CdTe/Hg0.25Cd0.625Mg0.125Te on CdTe(001) | HSE06 with spin–orbit coupling | conduction band offset (Hg0.25Cd0.625Mg0.125Te relative to CdTe) -0.240 eV | valence band offset (CdTe relative to Hg0.25Cd0.625Mg0.125Te) -0.052 eV | computed energy gap of CdTe 1.266 eV | computed energy gap of Hg0.25Cd0.625Mg0.125Te 0.974 eV
caesium hydrogen sulfate (#14) | r2SCAN meta-GGA | main component V_zz of the EFG tensor at Cs 3.52 ×10²¹ V/m² | cesium electric field gradient (EFG) asymmetry parameter 0.54 | absolute value of the nuclear quadrupole coupling constant of cesium 0.292 MHz | highest NQR transition frequency for Cs 0.061 MHz | main component V_zz of the EFG tensor at H 2.46 ×10²¹ V/m² | hydrogen electric field gradient (EFG) asymmetry parameter 0.16
BaGaF5 (P212121), S on F's site, site 4a at 0.02 0.86 0.0 | HSE06 hybrid DFT (remark: further charges may be stable) | (3+/+) defect level above the top of the valence band 2.77 eV | (3+/+) defect level below the bottom of the conduction band 5.77 eV | (+/0) defect level above the top of the valence band 3.74 eV | donor ionization energy (+/0) 4.80 eV | acceptor ionization energy (0/−) 4.23 eV | (0/−) defect level below the bottom of the conduction band 4.30 eV
MgCdO2 (Cm) | r2SCAN meta-GGA | formation energy -1.99 eV atom⁻¹
ordered ScW0.5Mo0.5 (#99) | DFT (PBEsol) | electronic density of states near the Fermi level (within about 0.2 eV) 0.786 states/eV per atom | mean Fermi speed 3.279 10⁵ m/s
Ta3Zr2Fe2 (#12), ε_biax = -1.2% in the (001) plane | HSE06 hybrid DFT | computed band gap 0.00 eV
CaCoRuSi2 (#119) | r2SCAN meta-GGA | Re(ε) at 633 nm 0.72 | Im(ε) at 633 nm 15
Ca3AgIn3Si2 (#189) | r2SCAN meta-GGA | shear modulus 40.2 GPa | modulus of elasticity in tension 97.9 GPa | Poisson's ratio 0.22 | density 4.98 g/cm^3 | modulus of hydrostatic compression 57.4 GPa | elastic anisotropy index Aᵁ 0.09
WZ aluminum arsenide, native Al interstitial (Al(i)) | DD-RSH-CAM (remark: further charges may be stable) | (2+/+) defect level above the top of the valence band 0.57 eV | (2+/+) defect level below the bottom of the conduction band 1.97 eV | (+/0) defect level above the top of the valence band 2.49 eV | donor ionization energy (+/0) 0.04 eV
Al7P2AsSb4 (#160) | r2SCAN-L | computed width of the largest electronic gap close to E_F 0.652 eV | computed E_gap (HOMO-LUMO) 0.652 eV
CoAm2(SO4)2(TeO3)2 (#2) | r2SCAN+U shifted to the HSE06 gap | n_∞ 1.79 | clamped-ion dielectric permittivity ε(∞) 3.21 | n(589 nm) 1.82 | double refraction at long wavelengths 0.077 | Δn(589 nm) 0.086 | Abbe number (ν_d) 38
Sr3BiTe4 (#139) | r2SCAN+rVV10 | absorptive part of the interband relative permittivity at 0.5 eV 0.43 | absorptive part of the interband relative permittivity at 0.75 eV 0.15 | absorptive part of the interband relative permittivity at 1 eV 0.10 | absorptive part of the interband relative permittivity at 1.25 eV 0.06 | absorptive part of the interband relative permittivity at 1.5 eV 0.05 | absorptive part of the interband relative permittivity at 2 eV 0.02
aluminum arsenide/zinc selenide heterojunction, strained to GaAs0.5P0.5 (110) | HSE06 with spin–orbit coupling | valence band offset (AlAs relative to ZnSe) 0.544 eV | computed energy gap of AlAs 1.70 eV | computed energy gap of ZnSe 2.33 eV; vs measured: the interface of ZnSe with AlAs: valence band offset 0.4 eV (AlAs's edge is the higher)
CaMgCu (Pbcm) | MACE-MPA-0 (machine-learned potential) | lowest q = 0 optical phonon frequency ν_opt (minus sign if imaginary) 38.13 1/cm
Ho7PtI12 (R-3) | r2SCAN+rVV10 | m_e* 0.93 m₀
ordered HgTe0.25S0.75 (#31) | r2SCAN with spin–orbit coupling (remark: The undoped crystal's own electrons and holes change the coefficient by 10 μV/K or more up to 10¹⁹ per cm³ at 300 K, up to 10²⁰ at 600 K and up to 10²⁰ at 900 K, and the second set's often at heavier doping and lower temperature too. Those values, of which some even have their sign reversed, hang on the gap, and on giving electrons and holes the same relaxation time. r2SCAN usually makes a gap too narrow) | undoped conductivity σ divided by scattering time τ at 300 K 0.70 ×10¹⁸ per Ω m s | undoped conductivity σ divided by scattering time τ at 600 K 1.8 ×10¹⁸ per Ω m s | undoped conductivity σ divided by scattering time τ at 900 K 3.2 ×10¹⁸ per Ω m s
Ba2MgGa2P4 (#12), temp. 300 K | r2SCAN meta-GGA | κ-weighted median phonon group velocity for transport along the most conductive direction 1.8 km s⁻¹ | median heat-carrier lifetime in the most thermally conductive direction 4.6 ps
PbGa2O4 (Ama2) | r2SCAN meta-GGA | clamped-ion dielectric permittivity ε(∞) 3.86 | lattice contribution to the static dielectric constant 14.4 | index of refraction 1.96 | Δn 0.038 | reflectance R (hν < E_g) 0.106 | electronic polarisability 12.4 Å³ per formula unit
AlPd3 (#221) | PBEsol+DMFT | largest long-lived d-shell local moment in the paramagnetic state 0.039 μB | max. d-shell μ_inst 0.697 μB | mass enhancement factor 1.063
cesium nitrate (10-10) (#144), terminated by O over O, O and 2 N, from the bulk band edges | r2SCAN meta-GGA | valence band maximum below the vacuum level 6.34 eV
Au2ZnSiSe4 (#31), uniaxially strained by -3% along [001] | r2SCAN meta-GGA (remark: doubtful) | m_e* 0.39 m₀
TaVO4 (#18) | r2SCAN+rVV10 | cell volume per atom 10.9 Å^3/atom
La0.5Y0.5Ga0.75Lu0.25O3/bismuth scandate heterojunction, strained to La0.5Y0.5Ga0.75Lu0.25O3 (001) | a dielectric-dependent hybrid with spin–orbit coupling | valence band offset (La0.5Y0.5Ga0.75Lu0.25O3 relative to BiScO3) -0.933 eV | computed energy gap of La0.5Y0.5Ga0.75Lu0.25O3 6.049 eV | computed energy gap of BiScO3 3.626 eV
amorphous Ga0.7Ta0.3O1.8/gallium nitride heterojunction | r2SCAN with hybrid band edges (remark: a learned potential made the glass) | hole tunneling barrier 1.22 eV